Task: estimate the r2SCAN result for LaNiRhGaSb [P4/nmm].
Answer: energy above the ground-state hull 86 meV per atom, energy of cohesion 4.71 eV/atom, electronic density of states at the Fermi level N(EF) 0.54 per eV per atom, unrenormalised electronic heat capacity coefficient 6.30 mJ/(mol K²), calculated density 8.30 g/cm³ and SOC-corrected formation energy -0.822 eV/atom